formula & symmetry & theory & result \\
\hline
BiAu$_2$Ca & Fm-3m, cubic & r²SCAN & unit cell volume (16 atoms) 369.3 Å³ \\
BiInSe & R-3m & r2SCAN+rVV10 & unit cell volume (hexagonal axes, 18 atoms) 588.1 Å³; volume per atom 32.67 Å³ \\
Os$_3$Nb$_2$Si & P6$_3$/mmc, hexagonal & r²SCAN & unit cell volume 183.5 Å³; number of atoms in the cell 12 \\
Y$_6$GeAs$_3$S$_2$ & C2/m, monoclinic & r²SCAN & unit cell volume 570.0 Å³; number of atoms in the cell 24; volume per atom 23.75 Å³ \\
ordered Ta$_{0.5}$Nb$_{0.5}$ & Cmmm, orthorhombic & GGA-PBE & unit cell volume (4 atoms) 72.82 Å³ \\
YLaRb$_2$O$_4$ & P2/m, monoclinic & mBEEF & unit cell volume (8 atoms) 148.8 Å³ \\
YTlS$_2$ & R-3m, rhombohedral & SevenNet-0 (machine-learned potential) & unit cell volume (hexagonal axes, 12 atoms) 320.9 Å³ \\
GaNiPdTi & F-43m, cubic & vdW-DF3-opt1 & unit cell volume 218.3 Å³; number of atoms in the cell 16; volume per atom 13.64 Å³ \\
Ga5N4Sb & Imm2 & PET-MAD-S 1.6 (machine-learned potential) & unit cell volume 275.5 Å³; number of formula units Z 2; volume per atom 13.77 Å³ \\
AlMn$_2$Na$_5$F$_{12}$ & P-1, triclinic & r2SCANh & unit cell volume 242.6 Å³; number of atoms in the cell 20 \\
Sc3SiC & Pm-3m & MS-B86bl & unit cell volume (Z = 1) 88.28 Å³ \\
PdIrRu$_4$Ge$_2$ & P-4m2, tetragonal & HSE03 & unit cell volume 109.8 Å³; number of atoms in the cell 8 \\